r²SCAN+rVV10 predicts that ClRhTe in C2/m, No. 12 has a mean onsite force constant of the rhodium atoms of 219 N/m, a mean onsite force constant of the tellurium atoms of 179 N/m and a mean onsite force constant of the chlorine atoms of 73 N/m. r²SCAN+rVV10 predicts that InK<sub>3</sub>Sb<sub>2</sub> in Ibam, No. 72 has a formation energy relative to the convex hull of 0.0 meV/atom, a cohesion energy of 2.40 eV atom⁻¹, a density ρ of 3.39 g/cm³ and a spin-orbit-corrected formation energy per atom of -0.566 eV atom⁻¹. DFT (r2SCAN) gives ordered Hf<sub>0.75</sub>Ti<sub>0.25</sub>N in R-3m, No. 166 an interband imaginary permittivity ε″ at 3 eV of 1.4 and an interband imaginary permittivity ε″ at 5 eV of 3.4. DFT (r2SCAN) predicts that Au<sub>5</sub>La<sub>2</sub>Pd<sub>5</sub> in Pmmm, No. 47 has a width of the photon-energy range with hyperbolic dispersion of 0.00 eV and an average interband ε₂ between 800 and 2500 nm of 38. r²SCAN+rVV10 gives tetragonal TiAlN<sub>2</sub>(001) [rock salt (100)] grown on cubic ScAuSn(110), lattice match 2 (remark: this method failed a lab check: work of separation) a work of separation W<sub>sep</sub> of 1.77 J m-2. r²SCAN+D3(BJ) gives an isolated sheet of MoS<sub>2</sub>Se<sub>2</sub>Ta in P2/m, No. 10 (3-layer) a mean density of states in a window of roughly ±0.2 eV centred on E<sub>F</sub> of 0.475 states/eV per atom. hybrid DFT (HSE06) predicts that an oxygen vacancy (V<sub>O</sub>) in Al<sub>2</sub>Ge<sub>2</sub>O<sub>7</sub> in C2/c, No. 15 (reduced coordinates (0, 0.67, 0.25), position 4e) has a (0/+2) thermodynamic transition level above the valence band edge of 2.32 eV, a (0/+2) thermodynamic transition level below the conduction band edge of 3.30 eV, a (-1/0) thermodynamic transition level above the valence band edge of 5.20 eV and a (-1/0) thermodynamic transition level below the conduction band edge of 0.42 eV. HSE06 with spin–orbit coupling gives p-type transport in cubic AlF<sub>6</sub>K<sub>3</sub> (remark: The holes are so heavy that they may hop rather than move in bands, which the calculation assumes) a thermoelectric power (TEP) at 900 K with doping of 1e+18 per cubic centimetre of 908 μV K⁻¹, a thermoelectric power (TEP) at 900 K with doping of 1e+19 per cubic centimetre of 709 μV K⁻¹, a thermoelectric power (TEP) at 900 K with doping of 1e+20 per cubic centimetre of 511 μV K⁻¹ and a thermoelectric power (TEP) at 900 K with doping of 1e+21 per cubic centimetre of 311 μV K⁻¹. DFT (r2SCAN) predicts that NdCuGa3 in I4mm has a free-carrier plasma energy without interband screening of 4.92 eV, a smallest principal value of unscreened ħω_p of 4.21 eV, a lowest plasmon excitation energy of 13.88 eV, a solar absorptance of an opaque sample of 38 %, a luminous transmittance T<sub>lum</sub> for a 10 nm thin film of 17 % and a width of the photon-energy range with hyperbolic dispersion of 0.00 eV. hybrid DFT (HSE06) gives the cubic AlP(110)/cubic GaAs(110) heterojunction (remark: this method missed its lab check) a CBO (AlP relative to GaAs) of -0.27 eV. r²SCAN+rVV10 predicts that orthorhombic OsAs<sub>2</sub>(010) grown on trigonal SrSb<sub>2</sub>O<sub>6</sub>(11-20) has a work of separation W<sub>sep</sub> of 1.87 J m-2, a minimum distance across the interface d<sub>min</sub> of 2.20 Å and an interface dipole of -0.11 eV. DFT-LDA predicts that HfSe<sub>6</sub>SnTa in P3m1, No. 156 has a volume of 22.7 Å³ per atom.